DFT results

Formula & Symmetry & Theory & Remark & Result \\
\hline
HMnO2 & Cmcm & PET-OMat-S (machine-learned potential) & - & cell volume V 148.0 Å³; number of atoms in the cell 16 \\
ScTe4 & P4/mcc & OFR2 & - & unit-cell volume 306.8 Å³; number of formula units Z 2 \\
Ca2ScRuO6 & C2/m & r2SCAN meta-GGA & - & volume of the conventional unit cell (Z = 2) 240.3 Å³ \\
Rb$_{3}$AgF$_{4}$ & Immm & DFT (PBEsol) & - & cell volume 327.3 Å³; number of formula units Z 2 \\
Dy2TbCoAu2 & P21/m & DFT (PBE) & - & unit-cell volume (Z = 2) 271.4 Å³ \\
rhombohedral ScCuO$_{2}$ & - & HSE06 hybrid DFT & - & unit cell volume (hexagonal axes, Z = 3) 154.5 Å³; volume per atom 12.87 Å³ \\
Mg2AuCu & P4/mmm & r2SCAN meta-GGA & - & unit cell volume 65.57 Å³; number of atoms in the cell 4; volume per atom 16.39 Å³ \\
wurtzite MgO & P63mc & DFT-LDA & - & volume of the unit cell 46.87 Å³; number of atoms in the cell 4 \\
Hf$_{2}$Si & I4/mcm & r2SCAN meta-GGA & - & volume of the conventional unit cell 222.4 Å³; number of formula units Z 4 \\
Ti8N7 & P-1 & r2SCAN meta-GGA & - & unit cell volume (Z = 1) 151.2 Å³; volume per atom 10.08 Å³ \\
Sc8Te3Se9 & C2 & r2SCAN meta-GGA & - & unit cell volume 1032 Å³; number of atoms in the cell 40 \\
SrAcIn4Bi4 & P-3m1 & r²SCAN+rVV10 & - & cell volume 365.0 Å³; number of formula units Z 1 \\
beta-W & - & DFT (PBEsol) & - & cell volume V 127.8 Å³; number of atoms in the cell 8; volume per atom 15.97 Å³ \\
Cr$_{2}$PaSbO$_{8}$ & I-4m2 & r²SCAN+U & - & unit cell volume 320.4 Å³; number of formula units Z 2 \\
Ta4CoAl & P4/mcc & EAM (force field) & - & unit-cell volume 200.9 Å³; number of formula units Z 2 \\
CoNiB$_{2}$ & Amm2 & DFT (PBE) & - & unit cell volume (8 atoms) 63.48 Å³; volume per atom 7.935 Å³ \\
HfCoZn & Cmcm & SevenNet-l3i5 (machine-learned potential) & - & volume of the unit cell 181.5 Å³; number of formula units Z 4; volume per atom 15.12 Å³ \\
half-Heusler YNiBi & - & DFT (PBE) & - & volume of the unit cell 273.4 Å³; number of formula units Z 4 \\
Zr$_{2}$SiSb$_{3}$ & P-4m2 & r²SCAN-L & - & unit cell volume (6 atoms) 133.7 Å³ \\
Ba$_{3}$Ir$_{4}$Sn$_{4}$ & I-43m & r²SCAN+rVV10 & - & cell volume (22 atoms) 553.3 Å³ \\
beta-MoGe2 & I4/mmm & SCAN & - & unit cell volume (6 atoms) 88.85 Å³ \\
In3Au2Sb3P2 & C2/m & DFT (PBEsol) & - & volume of the conventional unit cell (Z = 2) 454.3 Å³ \\
TbRuB$_{2}$ & Pnma & r2SCAN meta-GGA & - & unit cell volume 199.7 Å³; number of formula units Z 4; volume per atom 12.48 Å³ \\
Ba$_{2}$Zn$_{4}$In$_{3}$Sn & P-4m2 & r2SCAN meta-GGA & - & conventional cell volume (Z = 1) 255.4 Å³; volume per atom 25.54 Å³ \\
CrMn$_{2}$Sn & Fm-3m & DFT (PBE) & doubtful & unit cell volume (16 atoms) 219.9 Å³; volume per atom 13.74 Å³ \\
T′-La$_{2}$CuO$_{4}$ & I4/mmm & DFT (PBEsol) & - & cell volume 196.0 Å³; number of formula units Z 2; volume per atom 14.00 Å³ \\
Hg4SSeTe2 & C2/m & r2SCAN meta-GGA & - & volume of the unit cell 406.5 Å³; number of formula units Z 2; volume per atom 25.41 Å³ \\
Cd$_{2}$Sn$_{2}$AsP$_{2}$Sb & C2 & SG4 & - & volume of the conventional unit cell 444.1 Å³; number of formula units Z 2 \\
VHf2TaSi4 & Pmmm & PET-OMAD-S (machine-learned potential) & - & volume of the unit cell (Z = 1) 125.0 Å³ \\
Pb$_{3}$ZrPtO$_{7}$ & I4mm & DFT (PBEsol) & - & unit cell volume 345.2 Å³; number of formula units Z 2; volume per atom 14.38 Å³ \\
SnGe3 & R3m & DFT (PBE) & - & cell volume V (hexagonal axes) 323.4 Å³; number of formula units Z 3 \\
GaAl$_{4}$N$_{5}$ & R3m & DFT-LDA & - & unit cell volume (hexagonal axes) 311.5 Å³; number of formula units Z 3 \\